Computed values

compound	symmetry	theory	result
In2PSb	Cm	DFT (r2SCAN)	conventional cell volume 482.1 Å³; number of formula units Z 4
Hg2Cd3Se5	P3121, No. 152	r²SCAN+rVV10	conventional cell volume 762.0 Å³; number of formula units Z 3
K3Au2C6	P-3m1, No. 164	r²SCAN+rVV10	conventional cell volume (Z = 1) 219.0 Å³
PbSi3CGe3	Pmm2	PET-MAD-S 1.6 (machine-learned potential)	conventional cell volume 163.0 Å³; number of formula units Z 1
HfTi3O8	Immm, No. 71	DFT-PBEsol	conventional cell volume 260.6 Å³; number of formula units Z 2
TiTa2Nb2	C2/m	DFT-PBEsol	conventional cell volume 173.6 Å³; number of formula units Z 2
Cs2ScI5	P4/mmm, No. 123	BLYP	conventional cell volume (8 atoms) 468.7 Å³; volume per atom 58.59 Å³
CuCNSe	R3m, No. 160	DFT-PBEsol	conventional cell volume (hexagonal axes, Z = 3) 229.8 Å³